DFT results

Crystal & Symmetry & Functional & Remark & Result \\
\hline
TaNbPt & Fmmm & SevenNet-l3i5 (machine-learned potential) & doubtful: it relaxed to a cell whose proportions differ from the given one's by over 8% & cell volume V 435.6 Å³; number of atoms in the cell 24 \\
Hg$_3$S$_2$Se & Immm & DFT (PBEsol) & - & cell volume V 253.4 Å³; number of formula units Z 2 \\
β-dizinc pyrophosphate & C2/m & r2SCAN meta-GGA & - & cell volume V (22 atoms) 236.5 Å³ \\
Sc$_2$S$_2$Te & P-3m1 & PET-OMat-S (machine-learned potential) & - & cell volume V (Z = 1) 115.3 Å³; volume per atom 23.07 Å³ \\
PtAgCu & P3m1 & r2SCAN meta-GGA & - & cell volume V 44.07 Å³; number of formula units Z 1 \\
NaBiS2 & Fdd2 & DFT (PBE) & - & cell volume V (32 atoms) 785.7 Å³ \\
InB$_2$P$_2$Sb & P3m1 & DFT (PBEsol) & - & cell volume V (Z = 1) 107.3 Å³; volume per atom 17.89 Å³ \\
IrRhNiAl$_3$ & P3m1 & DFT (PBEsol) & - & cell volume V (6 atoms) 77.32 Å³ \\
Cs$_2$PbSnI$_6$ & P4/mmm & r2SCAN+rVV10 & - & cell volume V 483.7 Å³; number of atoms in the cell 10; volume per atom 48.37 Å³ \\
AgAl$_5$ & C2/m & r2SCAN meta-GGA & - & cell volume V 194.0 Å³; number of formula units Z 2; volume per atom 16.17 Å³ \\
Y$_2$AuCd & Fm-3m & BLYP & - & cell volume V (16 atoms) 404.3 Å³ \\
Sc$_3$AlN$_4$ & R-3m & CHGNet 0.3.0 (machine-learned potential) & - & cell volume V (hexagonal axes) 257.2 Å³; number of formula units Z 3 \\
KCuSc$_2$Se$_4$ & Cmcm & r2SCAN+rVV10 & - & cell volume V (32 atoms) 725.1 Å³; volume per atom 22.66 Å³ \\
ordered In$_{0.25}$Al$_{0.5}$Ga$_{0.25}$As$_{0.5}$Sb$_{0.5}$ & Pm & r2SCAN+D3(BJ)+SOC & - & cell volume V (8 atoms) 215.1 Å³ \\
ordered Ge$_{0.8}$Sn$_{0.2}$ & C2/m & r2SCAN meta-GGA & - & cell volume V (20 atoms) 502.1 Å³ \\
HfNbO4 & P21/c & r2SCAN meta-GGA & - & cell volume V (Z = 4) 270.5 Å³; volume per atom 11.27 Å³ \\